At the DFT (r2SCAN) level, Pd$_{2}$OCl$_{2}$ in I4$_{1}$/amd shows a m$_{e}$* (DOS) of 4.7 m0, an effective density of states in the conduction band at room temperature of 2.5e+20 cm⁻³, an energy of the next conduction band above the lowest one of 0.54 eV, a hole eff. mass of 1.8 m0, a m$_{h}$* (DOS) of 2.9 m0 and an effective density of states for holes at room temperature of 1.2e+20 cm⁻³. At the MACE-MPA-0 (machine-learned potential) level, KRuO$_{3}$ in R$\bar{3}$ shows a volume per atom of 15 Å^3/atom. At the r2SCAN+rVV10 with HSE06 band edges level, P63/mmc Zr(10-11) on C2/m Ga4GeO8(001) (remark: this method failed a lab check: a barrier's change between two metals on one substrate) shows an n-SBH of 0.253 eV and a p-SBH of 4.00 eV. According to Boltzmann equation in the hybrid HSE06, cubic perovskite KUO$_{3}$ (remark: without scattering by spins) has a lattice thermal conductivity anisotropy ratio κ$_{max}$/κ$_{min}$ at room temperature (BTE, HSE06) of 1.00, a κ$_{L}$ along the lowest-κ direction at room temperature (HSE06, BTE) of 6.60 W/(m K) and a Tr(κ$_{ph}$)/3 at room temperature at the HSE06 level of 6.6 W/(m K). At the DFT (r2SCAN) level, SrPd$_{3}$Ag$_{2}$ in P6/mmm shows an absorptive part of the interband relative permittivity at 3 eV of 8.8 and an absorptive part of the interband relative permittivity at 5 eV of 3.5. According to r2SCAN+U, a (10$\bar{1}$1)-oriented surface of huntite-type CeSc$_{3}$(BO$_{3}$)$_{4}$ (top layer O, then O and B, from the bulk band edges) has a surface IP of 5.1 eV. According to r2SCAN+rVV10, an interstitial Ni atom (Ni$_{i}$) in MgCdTe$_{2}$ in P$\bar{4}$m2 has a binding energy (BE) of one additional Ni atom of -1.94 eV, a relaxation volume Ω$_{rel}$ of an interstitial nickel atom of 1.2 Å^3 and a net cell magnetic moment change ΔM for one added Ni atom of 0.00 Bohr magnetons. According to AMSET (on r2SCAN's bands), ZrW$_{2}$O$_{8}$ in C2/c (wavelength: 193, thickness: 1200, diameter: 40, bias: 3, gap: HSE06, bands: semilocal) has an electron mobility in the photodiode of 11.3 cm²/(V s) and a photodiode hole mobility μ$_{h}$ of 4.0 cm²/(V s). At the DFT (r2SCAN) level, Fe$_{4}$Ni$_{2}$GeSi in P$\bar{4}$m2 shows a ΔH$_{f}$ of -0.2 eV atom⁻¹. At the DFT (r2SCAN) level, TiRhPdZn in I$\bar{4}$m2 shows a wavelength of the reflectance dip of 480 nm and a reflectance R(λ$_{dip}$) of 50 %. According to DFT (r2SCAN), LaAu6In in Pmm2 has a width of the hyperbolic region of 0.00 eV and a mean imaginary dielectric constant ε₂ due to interband transitions at wavelengths of 800 to 2500 nm of 49. At the DFT (r2SCAN) level, BaPt$_{2}$As$_{2}$ in P2$_{1}$/m shows an absorptive part of the interband relative permittivity at 3 eV of 9.3 and an absorptive part of the interband relative permittivity at 5 eV of 8.0. According to r2SCAN, against HSE06's band edges, an interstitial H atom (H$_{i}$) in CsLi$_{2}$Cl$_{3}$ in Pbcn has a donor energy level below the bottom of the conduction band of 2.85 eV, a depth ΔE of the deepest defect level from the closer of E$_{c}$ and E$_{v}$ of 2.85 eV, an acceptor energy level E$_{A}$ measured from the top of the valence band of 3.93 eV and a formation energy of H_i⁺ at the VBM of -1.19 eV. According to r2SCAN with HSE06 band edges, the O vacancy (VO) in ilmenite-type MgSiO$_{3}$ has a (−/2−) double acceptor level above the valence band of 8.00 eV and a (−/2−) double acceptor level below the conduction band of 0.14 eV. According to DFT (r2SCAN), the (001) surface of NaBaAlWO6 in P1 has a specific surface energy of 0.6 J/m^2. According to hybrid DFT (HSE06), Cs$_{4}$Zn$_{2}$PbGe in Amm2 has a theoretical smallest valence-to-conduction band separation at the same k-point of 0.72 eV, a theoretical SOC-corrected band gap of 0.68 eV and a theoretical minimum vertical band gap in the presence of SOC of 0.68 eV. According to hybrid DFT (HSE06), the (010) surface of BaBiO2I in Cmcm (ending in half a plane of I over Ba and Bi, from the bulk band edges) has a conduction band minimum below the vacuum level of 3.1 eV. At the r2SCAN+SOC level, ZrSiS in P4/nmm (remark: The undoped crystal's own electrons and holes change the coefficient by 10 μV/K or more up to 10²⁰ per cm³ at 300 K, up to 10²¹ at 600 K and up to 10²¹ at 900 K, and the second set's often at heavier doping and lower temperature too. Those values hang on the overlap, and on giving electrons and holes the same relaxation time. r2SCAN can close a real gap) shows an intrinsic thermopower at 900 K of 20 μV/K. According to DFT (r2SCAN), CaMg3Zn3 in P63/m (remark: metallic, and in good metals electrons carry most of the heat) has a Pugh ratio (K/G) of 2.65, a longitudinal sound velocity of 4.16 km s⁻¹, a speed of sound (transverse waves) of 2.08 km s⁻¹, a v$_{m}$ of 2.34 km s⁻¹, a T$_{Debye}$ of 254 K and a κ$_{ph}$,min of 0.62 W/(m K). According to hybrid DFT (HSE06), AgRuBrCl$_{6}$ in P1 has a theoretical E$_{g}$ of 1.2 eV. At the DFT (r2SCAN) level, Y$_{2}$Au$_{3}$GaAl$_{4}$ in P$\bar{4}$m2 shows a 4d-projected electron count per Y site in the occupied bands of 2.1, a barycentre of the filled part of the Y 4d band referenced to the Fermi energy of -2.27 eV, a 5d-projected electron count per Au site in the occupied bands of 9.5, a barycentre of the filled part of the Au 5d band referenced to the Fermi energy of -5.77 eV, a 4s-projected electron count per Ga site in the occupied bands of 1.0 and a barycentre of the filled part of the Ga 4s band referenced to the Fermi energy of -7.08 eV. According to r2SCAN+rVV10, C$_{10}$H$_{6}$ClNO in P2$_{1}$/c has an electron effective mass m$_{e}$* along the b direction of 13 m0, a conduction-band effective mass at 19° from [10$\bar{1}$] of 19 m0 and a conduction-band effective mass at 11° from [101] of 48 m0. At the hybrid DFT (HSE06) level, Re replacing Si (ReSi) in hexagonal MoSi$_{2}$ (sublattice concentration 1/18) shows a substitutional energy of 3.6 eV. At the DFT (r2SCAN) level, RbLiTeO$_{4}$ in I$\bar{4}$ shows a mean Bader effective charge Q$_{B}$ of Rb of 0.89 e, a mean Bader effective charge Q$_{B}$ of Li of 0.90 e, a mean Bader effective charge Q$_{B}$ of Te of 3.17 e and a mean Bader effective charge Q$_{B}$ of O of -1.24 e.